Crystal	Space group	experimental value	Theory	Calculated band gap [eV]
triclinic NiNb$_{2}$O$_{6}$	No. 1	NiNb2O6 (columbite-type orthorhombic, Pbcn): band gap = 2.2 eV	hybrid DFT (HSE06)	3.22